Calculated properties

## ZrNiAg [P4/nmm]
r2SCAN meta-GGA results
interband imaginary permittivity ε″ at 0.5 eV: 14
interband imaginary permittivity ε″ at 0.75 eV: 10
interband imaginary permittivity ε″ at 1 eV: 14
interband imaginary permittivity ε″ at 1.25 eV: 17
interband imaginary permittivity ε″ at 1.5 eV: 21
interband imaginary permittivity ε″ at 2 eV: 22

## RbGaPH [P3m1]
PET-MAD-S 1.6 (machine-learned potential) results
K_0: 41 GPa

## CuZnGe2O6 [C2/c]
r²SCAN+U results
Cu 3d orbital occupancy per atom: 9.2
VBM-referenced center of mass of the occupied Cu 3d partial DOS: -3.27 eV
Zn 3d orbital occupancy per atom: 9.9
VBM-referenced center of mass of the occupied Zn 3d partial DOS: -4.37 eV
Ge 4s orbital occupancy per atom: 0.5
VBM-referenced center of mass of the occupied Ge 4s partial DOS: -7.90 eV

## scheelite LuVO4, N atom occupying an O lattice site (N(O))
r²SCAN with HSE06 band edges results
remark: further charges may be stable
ZPL energy for electron capture by the 0 charge state: 2.09 eV

## ZrO2(110) [Fm-3m] on top of Cu2SiS3(010) [Cc]
r²SCAN+rVV10 results
W_sep: 1.80 J/m^2
minimum atom–atom distance between film and substrate: 1.65 angstrom
interface dipole potential: -2.89 eV

## SrCo2Si2 [I4/mmm], at the lattice parameters of SrCo2Ge2
BEEF-vdW results
density of states N(E) averaged over approximately E_F ± 0.2 eV: 0.729 states/eV per atom

## AuGeAs [C2]
r2SCAN meta-GGA results
elastic tensor component C44: 64.2 GPa
elastic tensor component C55: 61.6 GPa
elastic tensor component C66: 22.2 GPa
elastic tensor component C15: -26.7 GPa
elastic tensor component C25: -5.0 GPa
elastic tensor component C35: -49.8 GPa

## Rb2SrInSb2 [Ibam]
r²SCAN+rVV10 results
⟨V_Bader⟩(Rb): 34.2 Å^3
⟨V_Bader⟩(Sr): 22.7 Å^3
⟨V_Bader⟩(In): 30.3 Å^3
⟨V_Bader⟩(Sb): 59.6 Å^3

## KCrCl2F [P4/mmm]
r²SCAN+U results
small-sphere absorption in water over the 400–700 nm range: 5.4 μm²/μm³
small-sphere absorption in water over the 700–1350 nm range: 0.78 μm²/μm³

## CBrN [P4/nmm], under 0.5 GPa
HSE06+D3 results
calculated min. direct gap: 6.780 eV

## Li3YU2Te6 [C2/m]
HSE06 hybrid DFT results
calculated direct band gap: 0.97 eV

## Nb3Au2 [I4/mmm], Y atom occupying an Au lattice site (YAu), site fraction 1/10
r²SCAN+SOC results
density of states N(E) averaged over approximately E_F ± 0.4 eV: 0.673 states/eV per atom

## Zn(C2NF3)2(AsF6)2 [P2_1/c]
r²SCAN+rVV10 results
elastic tensor component C46: 1.9 GPa

## LiCl·H2O [Cmcm], F atom occupying an O lattice site (FO), growth conditions most conducive to defect formation
r²SCAN with HSE06 band edges results
formation energy at the VBM for charge state +1: -0.59 eV
formation energy at the VBM for charge state -1: 5.90 eV

## YAg6Al6 [Immm]
r2SCAN meta-GGA results
wavelength of the reflectance dip: 520 nm
reflectance R(λ_dip): 57 %

## Rb3Ho3PaS8 [R-3m]
r²SCAN+rVV10 results
electron density-of-states effective mass: 0.72 mₑ
N_C (300 K): 1.5e+19 cm^-3
spacing of the two lowest conduction bands in the spin channel of the CBM: 0.16 eV
density-of-states mass m_d* for holes: 15 mₑ
effective valence band density of states (300 K): 1.5e+21 cm^-3
spacing between the uppermost valence band and the next one of like spin: 2.23 eV

## Sc5Co2Pt [I4/mcm]
r2SCAN meta-GGA results
site-resolved magnetic moment (Co): -0.66 Bohr magnetons

## MgTe [F-43m], -0.8% equibiaxial strain in (001)
r2SCAN meta-GGA results
D_calc: 3.763 g/cc
mean nearest-neighbour distance: 2.792 angstrom
minimum first-shell coordination distance d_min of Te: 2.792 angstrom
maximum first-shell bond length around tellurium: 2.792 angstrom
strain perpendicular to the (001) plane: 1.048 %
observed: unstrained MgTe (wurtzite, P63mc): density 3.85 g/cm³

## Mn2TaGa [P4/mmm]
r2SCAN meta-GGA results
small-sphere absorption in water over the 400–700 nm range: 9.6 μm²/μm³
small-sphere absorption in water over the 700–1350 nm range: 3.7 μm²/μm³

## GaN with an a-B2Si2O7 overlayer
r²SCAN with hybrid band edges results
remark: a learned potential made the glass
valence band lineup (GaN measured from B2Si2O7): 3.14 eV

## Ti2TaNbNi2Ge10 [I4/mmm]
SevenNet-l3i5 (machine-learned potential) results
elastic stiffness c11: 181.7 GPa
elastic stiffness c12: 119.1 GPa
elastic stiffness c13: 81.12 GPa
elastic stiffness c33: 121.9 GPa
elastic stiffness c44: -14.45 GPa

## Ca3AgSn3 [C2/m]
phonons alone in r²SCAN, at 300 K results
electron MFP at 300 K from r²SCAN: 11.5 nm

## KMo6S8 [R-3]
HSE06 hybrid DFT results
density of states N(E) averaged over approximately E_F ± 0.4 eV: 0.362 states/eV per atom

## Ti4Mn4VFe3Al4 [P-43m]
r2SCAN meta-GGA results
remark: doubtful
mean atomic volume: 14.0 Å³ per atom

## Ce2MnO2S2 [C2/m]
HSE06 hybrid DFT results
calculated band gap: 2.70 eV

## AgBiSeS [P63mc], holes
HSE06 + SOC results
S (600 K, doping 1e+18 cm⁻³): 770 uV/K
S (600 K, doping 1e+19 cm⁻³): 580 uV/K
S (600 K, doping 1e+20 cm⁻³): 382 uV/K
S (600 K, doping 1e+21 cm⁻³): 192 uV/K

## Te2O3F2 [P-1], C atom occupying an O lattice site (CO), 2i, frac. coords. 0.01 0.87 0.7, growth conditions minimizing the defect's E_form
r²SCAN+rVV10 with HSE06 band edges results
remark: further charges may be stable
energy of defect formation with the Fermi level at the gap centre: 4.27 eV

## Gd3LuTi4O14 [C2]
r2SCAN meta-GGA results
remark: the magnetic order is undecided
maximum local magnetic moment: 6.83 Bohr magnetons
magnetic polarization J: 0.31 T
energy advantage of parallel spin alignment over the best alternative arrangement: -2 meV per magnetic atom

## RbSnBrCl2 [P2_1/m]
r²SCAN+rVV10 results
principal EFG component V_zz at the Br site: 25.3 ×10²¹ V/m²
bromine electric field gradient (EFG) asymmetry parameter: 0.15
magnitude of the Br quadrupole coupling constant: 189 MHz
highest NQR transition frequency for Br: 94.8 MHz
principal EFG component V_zz at the Cl site: 12.1 ×10²¹ V/m²
chlorine electric field gradient (EFG) asymmetry parameter: 0.05

## KCaRhCl6 [P-31c]
r²SCAN+rVV10 results
magnitude of the Cl quadrupole coupling constant: 36.0 MHz
highest NQR transition frequency for Cl: 18.2 MHz

## Sr4Zr3O10 [I4/mmm]
r2SCAN meta-GGA results
calculated direct band gap: 4.04 eV

## Rb2K2AuBr2Cl [P2/m]
r2SCAN meta-GGA results
Debye temperature from elastic constants: 144.6 K